Calculated properties

protactinium copper germanide (PaCuGe) (No. 187) by r2SCAN => EFG tensor eigenvalue Vzz for Cu -0.34 ×10²¹ V/m², EFG asymmetry parameter η at the Cu site 0.00, abs(CQ) for Cu 1.80 MHz, highest NQR transition frequency for Cu 0.898 MHz, EFG tensor eigenvalue Vzz for Ge -1.70 ×10²¹ V/m², EFG asymmetry parameter η at the Ge site 0.00
copper magnesium cobalt oxide (CuMg6CoO8) (No. 123) by r²SCAN+U => EFG tensor eigenvalue Vzz for Cu 3.92 ×10²¹ V/m², EFG asymmetry parameter η at the Cu site 0.02, abs(CQ) for Cu 20.9 MHz, highest NQR transition frequency for Cu 10.4 MHz, EFG tensor eigenvalue Vzz for Co 10.4 ×10²¹ V/m², EFG asymmetry parameter η at the Co site 0.08
titanium tin arsenide (TiSnAs) (No. 129) by r2SCAN => EFG tensor eigenvalue Vzz for Ti -0.84 ×10²¹ V/m², EFG asymmetry parameter η at the Ti site 0.00, abs(CQ) for Ti 5.01 MHz, highest NQR transition frequency for Ti 1.07 MHz, EFG tensor eigenvalue Vzz for Sn -20.7 ×10²¹ V/m², EFG asymmetry parameter η at the Sn site 0.00
intermetallic LaCuAu3 (No. 63) by r2SCAN => EFG tensor eigenvalue Vzz for La 3.38 ×10²¹ V/m², EFG asymmetry parameter η at the La site 0.34, abs(CQ) for La 16.9 MHz, highest NQR transition frequency for La 3.57 MHz, EFG tensor eigenvalue Vzz for Cu 1.42 ×10²¹ V/m², EFG asymmetry parameter η at the Cu site 0.00
palladium gold antimonide (Pd12Au6Sb) (No. 148) by r2SCAN => EFG tensor eigenvalue Vzz for Sb 0.97 ×10²¹ V/m², EFG asymmetry parameter η at the Sb site 0.00, abs(CQ) for Sb 12.8 MHz, highest NQR transition frequency for Sb 3.83 MHz
SrNiIrO6 (P312) by r²SCAN+U => EFG tensor eigenvalue Vzz for Sr -7.64 ×10²¹ V/m², EFG asymmetry parameter η at the Sr site 0.03, abs(CQ) for Sr 56.3 MHz, highest NQR transition frequency for Sr 9.39 MHz, EFG tensor eigenvalue Vzz for Ni -0.165 ×10²¹ V/m², EFG asymmetry parameter η at the Ni site 0.85
rubidium barium neptunium sulfide (Rb2BaNpS4) (No. 10) by r²SCAN+rVV10 => EFG tensor eigenvalue Vzz for Ba -10.4 ×10²¹ V/m², EFG asymmetry parameter η at the Ba site 0.98, abs(CQ) for Ba 59.4 MHz, highest NQR transition frequency for Ba 34.1 MHz
sodium calcium aluminum fluoride (NaCaAlF6) (No. 150) by r2SCAN => EFG tensor eigenvalue Vzz for Na 0.43 ×10²¹ V/m², EFG asymmetry parameter η at the Na site 0.98, abs(CQ) for Na 1.09 MHz, highest NQR transition frequency for Na 0.626 MHz, EFG tensor eigenvalue Vzz for Ca -1.00 ×10²¹ V/m², EFG asymmetry parameter η at the Ca site 0.14
scandium cobalt silicide (Sc2CoSi2) (No. 55) by r2SCAN => EFG tensor eigenvalue Vzz for Sc -0.79 ×10²¹ V/m², EFG asymmetry parameter η at the Sc site 0.68, abs(CQ) for Sc 4.22 MHz, highest NQR transition frequency for Sc 0.859 MHz, EFG tensor eigenvalue Vzz for Co 2.94 ×10²¹ V/m², EFG asymmetry parameter η at the Co site 0.41
platinum germanide (Pt2Ge3) (No. 167) by r2SCAN => EFG tensor eigenvalue Vzz for Ge 18.4 ×10²¹ V/m², EFG asymmetry parameter η at the Ge site 0.33, abs(CQ) for Ge 87.4 MHz, highest NQR transition frequency for Ge 14.4 MHz
intermetallic MnNi2Pd (No. 123) by r2SCAN => EFG tensor eigenvalue Vzz for Mn 1.00 ×10²¹ V/m², EFG asymmetry parameter η at the Mn site 0.00, abs(CQ) for Mn 7.95 MHz, highest NQR transition frequency for Mn 2.39 MHz, EFG tensor eigenvalue Vzz for Ni -1.09 ×10²¹ V/m², EFG asymmetry parameter η at the Ni site 0.83
Ni2(TeO3)Cl2 (No. 11) by r²SCAN+U+rVV10 => EFG tensor eigenvalue Vzz for Te -46.0 ×10²¹ V/m², EFG asymmetry parameter η at the Te site 0.11
LiNbTeO6 (No. 146) by r2SCAN => EFG tensor eigenvalue Vzz for Li 0.133 ×10²¹ V/m², EFG asymmetry parameter η at the Li site 0.00, abs(CQ) for Li 0.129 MHz, highest NQR transition frequency for Li 0.065 MHz, EFG tensor eigenvalue Vzz for Nb -0.44 ×10²¹ V/m², EFG asymmetry parameter η at the Nb site 0.00
Ti2Nb3Al3 (Pmmm) by r2SCAN => EFG tensor eigenvalue Vzz for Ti 2.55 ×10²¹ V/m², EFG asymmetry parameter η at the Ti site 0.76, abs(CQ) for Ti 15.2 MHz, highest NQR transition frequency for Ti 3.06 MHz
Ba2Ag5Ga4 (C2/m) by r2SCAN => EFG tensor eigenvalue Vzz for Ba 4.28 ×10²¹ V/m², EFG asymmetry parameter η at the Ba site 0.90, abs(CQ) for Ba 24.4 MHz, highest NQR transition frequency for Ba 13.8 MHz
intermetallic CaPd5 (No. 191) by r2SCAN => EFG tensor eigenvalue Vzz for Ca 2.57 ×10²¹ V/m², EFG asymmetry parameter η at the Ca site 0.00, abs(CQ) for Ca 2.53 MHz, highest NQR transition frequency for Ca 0.543 MHz
scandium tantalum niobium carbide (Sc2TaNbC4) (No. 10) by r2SCAN => EFG tensor eigenvalue Vzz for Ta -7.73 ×10²¹ V/m², EFG asymmetry parameter η at the Ta site 0.12, abs(CQ) for Ta 592 MHz, highest NQR transition frequency for Ta 127 MHz, EFG tensor eigenvalue Vzz for Nb -3.22 ×10²¹ V/m², EFG asymmetry parameter η at the Nb site 0.04
Sr2LaCoMnO7 (No. 8) by r²SCAN+U => EFG tensor eigenvalue Vzz for La -10.2 ×10²¹ V/m², EFG asymmetry parameter η at the La site 0.09, abs(CQ) for La 50.7 MHz, highest NQR transition frequency for La 10.9 MHz, EFG tensor eigenvalue Vzz for Co 11.9 ×10²¹ V/m², EFG asymmetry parameter η at the Co site 0.05
Zr6CI14 (No. 64) by r²SCAN+rVV10 => EFG tensor eigenvalue Vzz for C -0.74 ×10²¹ V/m², EFG asymmetry parameter η at the C site 0.03
potassium platinum oxide (K3Pt2O6) (No. 148) by r2SCAN => EFG tensor eigenvalue Vzz for K 2.07 ×10²¹ V/m², EFG asymmetry parameter η at the K site 0.60, abs(CQ) for K 3.02 MHz, highest NQR transition frequency for K 1.60 MHz
MnFe6Ge (P-6m2) by r2SCAN => EFG tensor eigenvalue Vzz for Mn 0.64 ×10²¹ V/m², EFG asymmetry parameter η at the Mn site 0.00, abs(CQ) for Mn 5.07 MHz, highest NQR transition frequency for Mn 1.52 MHz, EFG tensor eigenvalue Vzz for Ge -0.30 ×10²¹ V/m², EFG asymmetry parameter η at the Ge site 0.00
TaNb2Se2S4 (P3m1) by r²SCAN+rVV10 => EFG tensor eigenvalue Vzz for Ta -18.2 ×10²¹ V/m², EFG asymmetry parameter η at the Ta site 0.00, abs(CQ) for Ta 1396 MHz, highest NQR transition frequency for Ta 299 MHz
lithium thallium copper bromide (LiTlCuBr4) (No. 2) by r²SCAN+U+rVV10 => EFG tensor eigenvalue Vzz for Li 0.055 ×10²¹ V/m², EFG asymmetry parameter η at the Li site 0.68, abs(CQ) for Li 0.053 MHz, highest NQR transition frequency for Li 0.029 MHz, EFG tensor eigenvalue Vzz for Tl 5.14 ×10²¹ V/m², EFG asymmetry parameter η at the Tl site 0.64
Ca5Po4Se (No. 71) by r²SCAN+rVV10 => EFG tensor eigenvalue Vzz for Se -3.51 ×10²¹ V/m², EFG asymmetry parameter η at the Se site 0.03
sodium gold silicide (Na2Au2Si) (No. 15) by r2SCAN => EFG tensor eigenvalue Vzz for Na 1.06 ×10²¹ V/m², EFG asymmetry parameter η at the Na site 0.94, abs(CQ) for Na 2.66 MHz, highest NQR transition frequency for Na 1.52 MHz, EFG tensor eigenvalue Vzz for Si -0.91 ×10²¹ V/m², EFG asymmetry parameter η at the Si site 0.79
intermetallic Y2RuPt3Ga4 (No. 115) by r2SCAN => EFG tensor eigenvalue Vzz for Y 1.43 ×10²¹ V/m², EFG asymmetry parameter η at the Y site 0.76, EFG tensor eigenvalue Vzz for Ru 6.62 ×10²¹ V/m², EFG asymmetry parameter η at the Ru site 0.00, abs(CQ) for Ru 73.6 MHz, highest NQR transition frequency for Ru 22.1 MHz
double perovskite Mn2FeReO6 by r²SCAN+U => EFG tensor eigenvalue Vzz for Re -21.5 ×10²¹ V/m², EFG asymmetry parameter η at the Re site 0.92, abs(CQ) for Re 1009 MHz, highest NQR transition frequency for Re 271 MHz
Rb2Mg3GeAs4 (C222) by r²SCAN+rVV10 => EFG tensor eigenvalue Vzz for Rb -1.95 ×10²¹ V/m², EFG asymmetry parameter η at the Rb site 0.89, abs(CQ) for Rb 6.29 MHz, highest NQR transition frequency for Rb 3.54 MHz, EFG tensor eigenvalue Vzz for Ge 0.72 ×10²¹ V/m², EFG asymmetry parameter η at the Ge site 0.01
intermetallic Sr3Pd3Zn (No. 63) by r2SCAN => EFG tensor eigenvalue Vzz for Zn 7.96 ×10²¹ V/m², EFG asymmetry parameter η at the Zn site 0.71, abs(CQ) for Zn 23.5 MHz, highest NQR transition frequency for Zn 6.52 MHz
AgMoTeO6 (No. 163) by r2SCAN => EFG tensor eigenvalue Vzz for Ag 1.55 ×10²¹ V/m², EFG asymmetry parameter η at the Ag site 0.23, EFG tensor eigenvalue Vzz for Mo -10.2 ×10²¹ V/m², EFG asymmetry parameter η at the Mo site 0.45, abs(CQ) for Mo 5.41 MHz, highest NQR transition frequency for Mo 1.56 MHz
K2SiH2F4 (No. 12) by r2SCAN => EFG tensor eigenvalue Vzz for K 0.43 ×10²¹ V/m², EFG asymmetry parameter η at the K site 0.91, abs(CQ) for K 0.627 MHz, highest NQR transition frequency for K 0.354 MHz, EFG tensor eigenvalue Vzz for Si -9.34 ×10²¹ V/m², EFG asymmetry parameter η at the Si site 0.03
MgTiN2 (Pnma) by r2SCAN => EFG tensor eigenvalue Vzz for Mg -0.96 ×10²¹ V/m², EFG asymmetry parameter η at the Mg site 0.06, abs(CQ) for Mg 4.63 MHz, highest NQR transition frequency for Mg 1.39 MHz, EFG tensor eigenvalue Vzz for Ti 1.88 ×10²¹ V/m², EFG asymmetry parameter η at the Ti site 0.58